First-principles data

1. Hg2AsCl2 [C2/m]: r2SCAN+rVV10 volume of the unit cell (Z = 8) 1015 Å³
2. CuAu2Y3Mg3 [P-62m, hexagonal]: DFT (PBEsol) volume of the unit cell 194.3 Å³, number of formula units Z 1, volume per atom 21.59 Å³
3. Ga [Im-3m]: PET-OMat-S (machine-learned potential) volume of the unit cell (2 atoms) 38.66 Å³
4. Cu4AgNi [R-3m, rhombohedral]: MACE-MPA-0 (machine-learned potential) volume of the unit cell (hexagonal axes) 280.0 Å³, number of atoms in the cell 18
5. B2 nickel monoaluminide [Pm-3m, cubic]: DFT (PBEsol) volume of the unit cell 23.46 Å³, number of formula units Z 1
6. Fr6H2BrCl3 [Cm]: DFT (PBEsol) volume of the unit cell 982.8 Å³, number of formula units Z 2, volume per atom 40.95 Å³
7. ordered Cd0.5Zn0.5Se [P3m1, trigonal]: Stillinger-Weber (force field) volume of the unit cell 100.3 Å³, number of atoms in the cell 4
8. Ti7Te [Fm-3m]: BEEF-vdW volume of the unit cell 558.7 Å³, number of formula units Z 4, volume per atom 17.46 Å³
9. rock-salt zirconium nitride: r2SCAN+D3(BJ)-ATM volume of the unit cell 95.86 Å³, number of formula units Z 4
10. AlCu3Ni [R3m, rhombohedral]: DFT (PBEsol) volume of the unit cell (hexagonal axes, Z = 3) 177.0 Å³
11. triuranium silicide (U3Si) [I4/mmm, tetragonal]: PBEsol+SOC volume of the unit cell 296.4 Å³, number of formula units Z 4, volume per atom 18.52 Å³
12. ordered Mg0.5Cd0.25Zn0.25O [I-42m, tetragonal]: PET-OMat-S (machine-learned potential) volume of the unit cell (16 atoms) 213.5 Å³